First-principles data

Compound; Symmetry; System; Theory; Remark; Result; expt.
SrGeIrO₆; P-31c; temperature: 300 K; DFT-r2SCAN; -; "median velocity of phonons carrying heat along the best-conducting direction 2.2 km s⁻¹; median lifetime of the phonons responsible for heat conduction along the easiest heat-flow direction 12 ps"; -
Sc2TeSe; P4/mmm; -; HSE12; -; theoretical VBM–CBM gap 0.00 eV; -
Li3N; P6/mmm; -; DFT-r2SCAN; -; cohesion energy 2.82 eV per atom; -
VMnFeSi; F-43m; -; DFT-r2SCAN; -; net magnetic moment μ 0.00 μB/atom; -
RbTbZnTe₃; Cmcm; -; r2SCAN+rVV10; 4f levels left out; "theoretical derivative of the smallest direct gap with respect to ln V 0.96 eV; bulk modulus B 21.8 GPa"; -
Y₂Ag₂In; P4/mbm; -; DFT-r2SCAN; -; "wavelength of the reflectance dip 400 nm; reflectance at the dip minimum 46 %"; -
Ca₂Au₇; Cmcm; -; DFT-r2SCAN; -; g(EF) 0.30 per eV per atom; -
NbAgZn; Cmme; (001) slab; DFT-r2SCAN; -; work function 4.02 eV; -
Ba₃Ag₃Ga; C2/m; -; DFT-r2SCAN; -; theoretical VBM–CBM gap 0.00 eV; -
ReCl₆; P-31m; -; r2SCAN+rVV10+SOC; -; "DOS within ~0.2 eV of EF 0.464 states/eV per atom; maximum spin magnetic moment on a single atom 0.861 Bohr magnetons; maximum on-site orbital magnetic moment (absolute value) 0.197 Bohr magnetons"; -
BaTaN₂; P4/nmm; -; DFT-r2SCAN; -; "density 8.35 g cm⁻³; signed distance to the hull of all other phases (positive above) 151 meV/atom; atomization energy per atom 6.07 eV per atom; DOS(EF) 0.57 per eV per atom"; -
MgPd5; Cmmm; +1.2% biaxial strain in the (001) plane; EAM (force field); -; mean atomic volume 15.7 A^3/atom; -
LaScPt; P4/nmm; -; DFT-r2SCAN; -; mean atomic volume 25.0 A^3/atom; -
Ta₂Ru₃Al; P4/mmm; -; DFT-PBEsol; -; wavenumber of the lowest-lying optical phonon at the Brillouin zone centre (negative if imaginary) 87.17 cm-1; -
AgGaAl₂; C2/c; -; DFT-r2SCAN; -; "color coordinate L* 91; color coordinate a* 1; CIE 1976 b* coordinate -1; chroma in the CIE L*a*b* colour space 1"; -
Y₄Ru₃Au; P4/mmm; -; DFT-r2SCAN; -; mean atomic volume 20.4 A^3/atom; -
Mg₂AsN₃; Cmc2₁; electrons; r2SCAN + spin-orbit coupling; -; "peak relaxation-time-normalized power factor at 300 K 2.2 ×10¹⁰ W/(m K² s); peak relaxation-time-normalized power factor at 600 K 6.1 ×10¹⁰ W/(m K² s); peak relaxation-time-normalized power factor at 900 K 11 ×10¹⁰ W/(m K² s)"; -
Ibam Ba2ZnAs2(010) on R-3m KPrTe2(10-14); -; -; r2SCAN+rVV10 with HSE06 band edges; 4f levels left out; "valence band offset Ev(Ba₂ZnAs₂) − Ev(KPrTe₂) 0.55 eV; conduction band offset Ec(Ba₂ZnAs₂) − Ec(KPrTe₂) 0.07 eV"; -
C₁₆H₆O₈Pb₂; C2/m; holes; r2SCAN + spin-orbit coupling; -; "Seebeck coefficient S at T = 600 K and doping concentration 1e+18 cm⁻³ 660 uV/K; Seebeck coefficient S at T = 600 K and doping concentration 1e+19 cm⁻³ 462 uV/K; Seebeck coefficient S at T = 600 K and doping concentration 1e+20 cm⁻³ 263 uV/K; Seebeck coefficient S at T = 600 K and doping concentration 1e+21 cm⁻³ 68 uV/K"; -
Bi₄V₂O₁₁; P2₁/c; -; DFT-r2SCAN; -; ΔEf -1.88 eV per atom; -
LiInSe2; Pna21; -; r2SCAN+rVV10; -; "shear modulus μ 14 GPa; tensile modulus 38 GPa"; -
FrPH₄; Cmcm; -; DFT-HSE06; -; "theoretical lowest direct bandgap 3.36 eV; theoretical E_gap with SO coupling 3.24 eV; theoretical smallest direct gap including spin–orbit coupling (SOC) 3.36 eV"; -
GaP; -; magnesium-on-gallium substitution; r2SCAN with HSE06 band edges; -; "acceptor ionization energy (0/−) 0.06 eV; (0/−) level's depth below the conduction band minimum 2.21 eV"; "GaP (F-43m): defect level above the valence band 60 meV (for Mg, acceptor, Ga site); GaP (zincblende, F-43m): defect level above the valence band 0.0599 eV (for Mg, acceptor, Ga site)"
Pnma MoO3(100) on Fm-3m HfO2(110); -; -; r2SCAN+rVV10 with HSE06 band edges; -; "valence band offset Ev(MoO₃) − Ev(HfO₂) -1.89 eV; conduction band offset Ec(MoO₃) − Ec(HfO₂) -4.12 eV"; -
Sc3MgN; C2/m; -; DFT-r2SCAN; -; g(EF) 0.53 per eV per atom; -
ordered BeGeAs₁.₅P₀.₅; C2; germanium monovacancy, defect formation energy minimized over growth conditions; r2SCAN with HSE06 band edges; further charges may be stable; defect formation energy at mid-gap 1.97 eV; -
NiSiF₆; R-3; temperature: 300 K; r2SCAN+U; -; "κL along a 8.4 W/(m K); κL along b 8.4 W/(m K); c-axis phonon thermal conductivity kph 11 W/(m K)"; -
Sn₃Sb₄; R-3m; -; r2SCAN+rVV10; -; "real part of the dielectric function at 633 nm -38; imaginary part of the dielectric constant at a wavelength of 633 nm 24"; -
TeSe; P1; -; HSE06 + spin-orbit coupling; -; "Seebeck coefficient along the maximum-conductivity direction at zero doping and T = 900 K 163 uV/K; S (undoped, second-best conducting axis, 600 K) -92 uV/K; undoped Seebeck coefficient along the third-best conducting direction at 600 K -160 uV/K"; -
Ta3Zn2N; P4132; -; DFT-r2SCAN; -; "closest Ta–N contact distance 2.17 angstrom; distance between nearest zinc atoms 2.57 angstrom"; -
CaCo₅Si₃; Cmcm; -; r2SCAN + spin-orbit coupling; -; spin magnetization μ₀M 0.47 T; -
K₃Bi₂PaO₉; P-3m1; -; DFT-HSE06; -; "theoretical lowest direct bandgap 1.24 eV; theoretical E_gap with SO coupling 1.00 eV; theoretical smallest direct gap including spin–orbit coupling (SOC) 1.00 eV"; -